We ran r2SCAN on a learned potential's paths on interstitial Ba (Baᵢ) diffusion in BaSnSi₃O₉ (space group P-6c2) (ion charge: 2, path: the easiest) and found that its Em is 2.81 eV. When interstitial Fe (Feᵢ) diffusion in 4H-carborundum (charge state 0, unpaired electrons: 2) is calculated with RPA+ on HSE06's orbitals (remark: this method missed its lab check), the energy barrier for diffusion within the (0 0 1) plane is 2.13 eV. When interstitial Sn (Snᵢ) diffusion in diamond-cubic germanium (space group Fd-3m) (charge state 0) is calculated with HSE (remark: The lowest form's or the saddle's largest moves, in the smaller cell and then in HSE06, add up to over 0.8 Å, so HSE06's value is less sure), the barrier to long-range migration in three dimensions is 1.04 eV. When interstitial Mg (Mgᵢ) diffusion in diamond-cubic carbon (charge state +2) is calculated with r²SCAN, the E_mig for diffusion in three dimensions is 2.02 eV.